Calculated properties

| crystal | space group | theory | result |
|---|---|---|---|
| TlCu₃Se₂ | R3m, rhombohedral | DFT-r2SCAN | unit cell volume (hexagonal axes, 18 atoms) 369.2 Å³; volume per atom 20.51 Å³ |
| EuCa₉Mg₅As₁₀ | Cm, monoclinic | PBE+U | unit cell volume (Z = 2) 1269 Å³ |
| InGaN₂ | P3m1, trigonal | DFT-r2SCAN | unit cell volume 54.03 Å³; number of formula units Z 1 |
| NaZnAl₃As₄ | P4̄3m, cubic | DFT-r2SCAN | unit cell volume 199.0 Å³; number of atoms in the cell 9 |
| AlTe | Fm3̄m, cubic | PET-OMAD-S (machine-learned potential) | unit cell volume 193.0 Å³; number of formula units Z 4; volume per atom 24.13 Å³ |
| Co2RhSb3 | P63/mmc | r2SCAN+rVV10 | unit cell volume (12 atoms) 206.4 Å³ |
| Mg₂GeO₄ | P3̄m1, trigonal | rigid-ion Morse (force field) | unit cell volume (Z = 2) 159.6 Å³ |
| Rb₄Mg₂SnSi | Amm2, orthorhombic | PET-OMat-S (machine-learned potential) | unit cell volume 661.0 Å³; number of formula units Z 2; volume per atom 41.32 Å³ |
| Sc2SeS | R3m | DFT-HSE06 | unit cell volume (hexagonal axes) 225.4 Å³; number of atoms in the cell 12 |
| Pd₂SnPbF₁₂ | R3̄m, rhombohedral | DFT-PBEsol | unit cell volume (hexagonal axes, 48 atoms) 630.4 Å³ |
| ordered GeS₀.₂₅Se₀.₇₅ | P4/mmm, tetragonal | DFT-PBEsol | unit cell volume (8 atoms) 166.9 Å³ |
| ScTaV₂Re₂ | Imm2, orthorhombic | DFT-PBEsol | unit cell volume 189.0 Å³; number of atoms in the cell 12 |
| CaTi₂Cr₂O₉ | Pmmn, orthorhombic | PBE+U | unit cell volume 357.6 Å³; number of atoms in the cell 28 |
| AlSF₇ | P1̄, triclinic | r2SCAN+rVV10 | unit cell volume (Z = 2) 235.6 Å³ |
| Na₆H₂Cl₃F | Cm, monoclinic | DFT-HSE06 | unit cell volume 440.6 Å³; number of formula units Z 2; volume per atom 18.36 Å³ |
| V₉O₂₂ | P1̄, triclinic | r2SCAN+U | unit cell volume (Z = 4) 1524 Å³ |
| MoO₃ | P6/mmm, hexagonal | DFT-r2SCAN | unit cell volume 42.46 Å³; number of atoms in the cell 4 |
| ordered Ba₀.₅Sr₀.₅PbO₃ | P2₁/m, monoclinic | DFT-r2SCAN | unit cell volume (20 atoms) 306.6 Å³ |
| HgTiO3 | R-3c | DFT-r2SCAN | unit cell volume (hexagonal axes, 30 atoms) 342.6 Å³ |
| chalcopyrite CuGaSe₂ | - | DFT-r2SCAN | unit cell volume 349.0 Å³; number of atoms in the cell 16 |
| La₂Rh₃Cd | P3̄m1, trigonal | DFT-PBE | unit cell volume 125.3 Å³; number of atoms in the cell 6 |
| TaW₂Ti | Imm2, orthorhombic | DFT-HSE06 | unit cell volume (8 atoms) 131.6 Å³; volume per atom 16.46 Å³ |
| Ba₂LuPaO₆ | Fm3̄m, cubic | DFT-r2SCAN | unit cell volume (Z = 4) 663.2 Å³ |
| LaHfNS₂ | Pnma, orthorhombic | DFT-r2SCAN | unit cell volume 393.0 Å³; number of formula units Z 4 |
| MgCd8TeS8 | P-31m | DFT-r2SCAN | unit cell volume 375.5 Å³; number of atoms in the cell 18 |
| NaLiWO₄ | P4₁22, tetragonal | DFT-r2SCAN | unit cell volume (28 atoms) 338.8 Å³ |
| strontiofluorite (SrF₂) | - | DFT-r2SCAN | unit cell volume 194.2 Å³; number of formula units Z 4 |
| B₂ClBr₅ | Pm, monoclinic | rev-vdW-DF2 | unit cell volume 235.4 Å³; number of formula units Z 1 |
| MgIn2 | Cmmm | SevenNet-0 (machine-learned potential) | unit cell volume 299.8 Å³; number of formula units Z 4; volume per atom 24.98 Å³ |
| MgTaON | P63mc | DFT-r2SCAN | unit cell volume (8 atoms) 80.72 Å³ |
| Nb₃W₃Al₂ | R32, rhombohedral | DFT-PBEsol | unit cell volume (hexagonal axes) 385.1 Å³; number of formula units Z 3; volume per atom 16.04 Å³ |
| ZnHfF₆ | P312, trigonal | DFT-r2SCAN | unit cell volume (Z = 1) 106.5 Å³ |